When orthorhombic CuZn3Ga in Cmcm is calculated with r2SCAN, the shear modulus is 45.0 GPa, the Young's modulus E is 116 GPa, the Poisson's ratio is 0.29, the density ρ is 7.64 g/cm^3, the bulk modulus of elasticity is 86.7 GPa and the universal anisotropy index (5G_V/GR + KV/KR − 6) is 1.0. When Ag2InAlTe4 in I-4 is calculated with r2SCAN+rVV10, the shear modulus is 15 GPa and the Young's modulus E is 41 GPa. We ran r2SCAN on TiRuSi in P-62m and found that its shear modulus is 105 GPa, its Young's modulus E is 271 GPa, its Poisson's ratio is 0.29, its density ρ is 6.91 g/cm^3, its bulk modulus of elasticity is 212 GPa and its universal anisotropy index (5G_V/GR + KV/KR − 6) is 0.35. When rhombohedral Ba7Ti2Nb4O21 in R-3m is calculated with r2SCAN, the shear modulus is 60 GPa and the Young's modulus E is 156 GPa. When kappa-phase Zr9Mo4Ni is calculated with r2SCAN, the shear modulus is 38.9 GPa, the Young's modulus E is 106 GPa, the Poisson's ratio is 0.37, the density ρ is 7.42 g/cm^3, the bulk modulus of elasticity is 135 GPa and the universal anisotropy index (5G_V/GR + KV/KR − 6) is 0.03. We ran r2SCAN on monoclinic Sr2ZnRhO6 in P21/c and found that its shear modulus is 51.9 GPa, its Young's modulus E is 139 GPa, its Poisson's ratio is 0.34, its density ρ is 5.96 g/cm^3, its bulk modulus of elasticity is 144 GPa and its universal anisotropy index (5G_V/GR + KV/KR − 6) is 0.42. We ran r2SCAN+rVV10 on monoclinic SOF2 (thionyl difluoride) in P21/c and found that its shear modulus is 6 GPa and its Young's modulus E is 15 GPa. We ran r2SCAN on Sc2AsP in I41/amd and found that its shear modulus is 65 GPa and its Young's modulus E is 160 GPa. When cubic NaCdBi in F-43m is calculated with r2SCAN+rVV10, the shear modulus is 18 GPa and the Young's modulus E is 46 GPa. We ran r2SCAN+rVV10 on Ba2AlSbS5 in Pnma and found that its shear modulus is 19.8 GPa, its Young's modulus E is 49.7 GPa, its Poisson's ratio is 0.26, its density ρ is 4.01 g/cm^3, its bulk modulus of elasticity is 33.5 GPa and its universal anisotropy index (5G_V/GR + KV/KR − 6) is 0.57. When CaAs2O4 in P42/mbc is calculated with r2SCAN, the shear modulus is 17 GPa and the Young's modulus E is 46 GPa. When NiP2 (Pa-3) is measured, the density is 4.86 g/cm³ (pyrite, 298 K). When cubic NiP2 in Pa-3 is calculated with r2SCAN, the shear modulus is 121 GPa, the Young's modulus E is 288 GPa, the Poisson's ratio is 0.19, the density ρ is 4.98 g/cm^3, the bulk modulus of elasticity is 157 GPa and the universal anisotropy index (5G_V/GR + KV/KR − 6) is 0.46. When orthorhombic TiCoSi in Pnma is calculated with r2SCAN, the shear modulus is 106 GPa, the Young's modulus E is 267 GPa, the Poisson's ratio is 0.26, the density ρ is 5.80 g/cm^3, the bulk modulus of elasticity is 185 GPa and the universal anisotropy index (5G_V/GR + KV/KR − 6) is 0.28. We ran r2SCAN+rVV10 on monoclinic Nb2PtSe2S4 in C2/m and found that its shear modulus is 25.1 GPa, its Young's modulus E is 63.3 GPa, its Poisson's ratio is 0.26, its density ρ is 5.97 g/cm^3, its bulk modulus of elasticity is 33.0 GPa and its universal anisotropy index (5G_V/GR + KV/KR − 6) is 4.2. When tetragonal Ti2Pt2Cu2InAl in P-4m2 is calculated with r2SCAN, the shear modulus is 44.8 GPa, the Young's modulus E is 123 GPa, the Poisson's ratio is 0.38, the density ρ is 10.4 g/cm^3, the bulk modulus of elasticity is 169 GPa and the universal anisotropy index (5G_V/GR + KV/KR − 6) is 5.3. We ran r2SCAN on monoclinic PtGeBi in P2/m and found that its shear modulus is 27 GPa and its Young's modulus E is 75 GPa. When tetragonal SrGaAl in P4/nmm is calculated with r2SCAN, the shear modulus is 32.5 GPa, the Young's modulus E is 77.4 GPa, the Poisson's ratio is 0.19, the density ρ is 4.11 g/cm^3, the bulk modulus of elasticity is 40.9 GPa and the universal anisotropy index (5G_V/GR + KV/KR − 6) is 0.33. Experimentally, Mg2Ge (Fm-3m) has a shear modulus of 46.8 GPa (Voigt average from measured stiffnesses). When cubic dimagnesium germanide is calculated with r2SCAN, the shear modulus is 50 GPa and the Young's modulus E is 115 GPa. We ran r2SCAN on LiO2 in P21/c and found that its shear modulus is 17.4 GPa, its Young's modulus E is 44.9 GPa, its Poisson's ratio is 0.29, its density ρ is 2.07 g/cm^3, its bulk modulus of elasticity is 28.2 GPa and its universal anisotropy index (5G_V/GR + KV/KR − 6) is 7.0. We ran r2SCAN on cubic HfNiPdIn in F-43m and found that its shear modulus is 46.8 GPa, its Young's modulus E is 128 GPa, its Poisson's ratio is 0.37, its density ρ is 11.6 g/cm^3, its bulk modulus of elasticity is 160 GPa and its universal anisotropy index (5G_V/GR + KV/KR − 6) is 1.4. When Nb2MnRh9 in P4/mmm is calculated with r2SCAN, the shear modulus is 142 GPa, the Young's modulus E is 358 GPa, the Poisson's ratio is 0.26, the density ρ is 11.3 g/cm^3, the bulk modulus of elasticity is 250 GPa and the universal anisotropy index (5G_V/GR + KV/KR − 6) is 0.37. When tetragonal Sc3TaCo4 in P4/mmm is calculated with r2SCAN, the shear modulus is 75.3 GPa, the Young's modulus E is 188 GPa, the Poisson's ratio is 0.25, the density ρ is 7.50 g/cm^3, the bulk modulus of elasticity is 124 GPa and the universal anisotropy index (5G_V/GR + KV/KR − 6) is 0.01. When orthorhombic LuMn5Al7 in Imm2 is calculated with r2SCAN, the shear modulus is 73 GPa and the Young's modulus E is 172 GPa. When orthorhombic Ba4Pd3Zn in Pmm2 is calculated with r2SCAN, the shear modulus is 11.3 GPa, the Young's modulus E is 29.8 GPa, the Poisson's ratio is 0.32, the density ρ is 6.04 g/cm^3, the bulk modulus of elasticity is 26.5 GPa and the universal anisotropy index (5G_V/GR + KV/KR − 6) is 0.37.